DFT results

Task: estimate the r²SCAN+rVV10 result for RbCuHgS2 (Cccm).
Answer: unit cell volume (20 atoms) 460.0 Å³

Task: estimate the DFT (r2SCAN) result for Hg₃Zr₂Mg (No. 123).
Answer: unit cell volume 124.9 Å³ and number of formula units Z 1

Task: estimate the DFT (r2SCAN) result for B33 ZrCu.
Answer: unit cell volume (Z = 4) 139.2 Å³

Task: estimate the DFT (r2SCAN) result for Ba2CrRuO6 (P-3m1).
Answer: unit cell volume 390.3 Å³, number of formula units Z 3 and volume per atom 13.01 Å³

Q: What does DFT-PBE give for Cd₂AsCl (No. 156)?
A: The unit cell volume (Z = 1) is 123.4 Å³.

Task: estimate the HISS result for KLi2F3 (Immm).
Answer: unit cell volume 137.7 Å³, number of atoms in the cell 12 and volume per atom 11.47 Å³

Q: What does MACE-MPA-0 (machine-learned potential) give for Zn₂Au₃Ta (No. 123)?
A: The unit cell volume (6 atoms) is 99.05 Å³.

Task: estimate the DFT-PBEsol result for AlGa3Se4Te2 (Cm).
Answer: unit cell volume (20 atoms) 537.9 Å³

Task: estimate the MACE-MPA-0 (machine-learned potential) result for MgB2SnO6 (R-3).
Answer: unit cell volume (hexagonal axes, 30 atoms) 297.2 Å³

Q: What does DFT (r2SCAN) give for Ga₂InAl₃Te₆ (No. 8)?
A: The unit cell volume (24 atoms) is 631.2 Å³ and the volume per atom is 26.30 Å³.

Task: estimate the AM05 result for RbCsHCl (No. 160).
Answer: unit cell volume (hexagonal axes) 427.5 Å³ and number of formula units Z 3

Q: What does DFT (r2SCAN) give for Ni2RuIr2 (Immm)?
A: The unit cell volume is 127.5 Å³ and the number of formula units Z is 2.

Q: What does DFT-PBEsol give for ScGaAlN3 (P-3m1)?
A: The unit cell volume is 115.5 Å³, the number of formula units Z is 2 and the volume per atom is 9.623 Å³.

Q: What does r²SCAN+rVV10 give for Sr₂GeS₄ (No. 4)?
A: The unit cell volume is 350.1 Å³ and the number of atoms in the cell is 14.

Q: What does DFT (r2SCAN) give for TaGaO₄ (No. 33)?
A: The unit cell volume is 255.6 Å³ and the number of formula units Z is 4.

Task: estimate the DFT (r2SCAN) result for Ni2TaSn (Fm-3m).
Answer: unit cell volume (16 atoms) 231.0 Å³